A random alloy of Cr0.25Zn0.75Pt3 (Pm-3m) was studied in r2SCAN, where its E_f equals -0.37 eV atom⁻¹. Within r2SCAN, rhombohedral Sc(H2PO4)3 (No. 161) is found to have an E_f of -2.04 eV atom⁻¹. Within HSE06, vacancy-ordered double perovskite Cs2HfBr6 (Fm-3m) is found to have an E_f of -1.90 eV atom⁻¹. When it is measured, the formation enthalpy is -1793 kJ/mol (298 K). hexagonal La2Ni2GeP (No. 187) was studied in r2SCAN, where its E_f equals -1.00 eV atom⁻¹. orthorhombic CH3Cl3Sn (No. 62) was studied in r²SCAN+rVV10, where its E_f equals -0.68 eV atom⁻¹. orthorhombic Li6TaBiO8 (No. 42) was studied in LDA (remark: doubtful: it includes the strain energy of another functional's geometry), where its E_f equals -2.31 eV atom⁻¹. Within r²SCAN+rVV10, trigonal Bi2In2Se5 (No. 164) is found to have an E_f of -0.53 eV atom⁻¹. Within r2SCAN, hexagonal Zr4SnC2P (No. 187) is found to have an E_f of -1.07 eV atom⁻¹. A random alloy of Ni0.25Mg0.75MoO4 (P2/c) was studied in r²SCAN+U, where its E_f equals -2.23 eV atom⁻¹. defect chalcopyrite HgGa2Se4 (No. 82) was studied in r2SCAN, where its E_f equals -0.60 eV atom⁻¹. Within r2SCAN, orthorhombic Sc4ZnS2 (No. 63) is found to have an E_f of -1.34 eV atom⁻¹. Within OFR2, CdI2-type GeI2 (P-3m1) is found to have an E_f of -0.29 eV atom⁻¹. When it is measured, the formation enthalpy is -92 kJ/mol (298 K). tetragonal TiNbCu2Sn4 (No. 99) was studied in r2SCAN, where its E_f equals -0.07 eV atom⁻¹. monoclinic La8Ga2Sb (No. 12) was studied in r2SCAN, where its E_f equals -0.49 eV atom⁻¹. cubic FeAl (No. 221) was studied in r²SCAN+rVV10, where its E_f equals -0.19 eV atom⁻¹. In the lab, FeAl (Pm-3m) shows a formation enthalpy of -12.2 kcal/mol (B2). Within vdW-DF3-opt2, Sm2Mn3Sb4S12 (C2/m) is found to have an E_f of -0.85 eV atom⁻¹.